Simulation summary

Calculations on the Se 3d core level of cinnabar-type HgSe (P3221) (reference: 2H-NbSe2, in space group 194) with DFT-r2SCAN yield a binding energy from the valence band top of 53.34 eV, a binding energy shift of 0.24 eV, an initial state part of the shift of 0.00 eV and a screening part of the shift of 0.24 eV.